Computed values

ScTi2Pd2In3 (Amm2, no. 38); DFT-r2SCAN; rigidity modulus 48.2 GPa; Young's modulus 126 GPa; Poisson coefficient 0.31; D_calc 7.71 g/cm³; bulk modulus −V(∂P/∂V) 107 GPa; universal anisotropic index 0.12
NiFe10O16 (C2221, no. 20); r2SCAN+U; rigidity modulus 69 GPa; Young's modulus 184 GPa
Hf3NbN (Pm-3m, no. 221); DFT-r2SCAN; N_5d(E_F) of Hf in states/(eV·Hf atom) 0.44; N_4d(E_F) of Nb in states/(eV·Nb atom) 0.77; N_2p(E_F) of N in states/(eV·N atom) 0.024
Ta8Fe (I4/mmm); DFT-r2SCAN; maximum sphere-projected spin moment 1.81 μB
MgRuIrGe (F-43m); DFT-r2SCAN; D_calc 11.68 g/cm³; mean nearest-neighbour (NN) spacing 2.622 Å; cell length a 6.055 Å; mean distance d_avg of the 8 nearest atoms from the Ge site 2.622 Å
Ti5VZn2 (I4/mmm, no. 139); DFT-r2SCAN; N_3d(E_F) of Ti in states/(eV·Ti atom) 0.88; N_3d(E_F) of V in states/(eV·V atom) 0.51; N_3d(E_F) of Zn in states/(eV·Zn atom) 0.012
KCuRuF6 (C2, no. 5); r2SCAN shifted to the HSE06 gap; theoretical offset of the absorption onset above the band gap 0.01 eV; direct optical absorption onset E_onset at 10 μm⁻¹ 2.26 eV; direct absorption coefficient at 589 nm 0.00 per μm
YAgO (P4/nmm, no. 129); DFT-r2SCAN; DOS(E_F) 0.086 per eV per atom
2H-InAs, +0.8% biaxial strain in the (10-10) plane; DFT (LDA); E_strain 1.087 meV atom⁻¹; mean in-plane normal stress in the tension-positive convention 0.848 GPa
Ti4MoMn5 (P4/mmm, no. 123); DFT-r2SCAN; unscreened plasma frequency 3.96 eV; root-mean-square Fermi velocity 3.68 ×10⁵ m/s; ρλ 12.7 ×10⁻¹⁶ Ω m²; smallest principal plasma frequency 2.17 eV; maximum plasma frequency 4.60 eV; ρλ product along the best axis 9.28 ×10⁻¹⁶ Ω m²
RbSb(AsO4)2 (P-3); DFT-r2SCAN; energy above the convex hull 0.0 meV atom⁻¹; cohesive energy 4.17 eV/atom; D_calc 4.18 g/cm³; formation energy with SOC -1.522 eV/atom
La2NiPd3Ga4 (P-4m2); DFT-r2SCAN; bare conduction-electron plasma energy E_p 4.25 eV; lowest unscreened intraband plasma energy over electric-field directions 2.82 eV; lowest plasmon energy 12.63 eV; negative of the ratio of the real to the imaginary part of the permittivity at 633 nm 0.63; solar absorptance of an opaque sample 35 %; visible light transmission (VLT) through a 10 nm film 35 %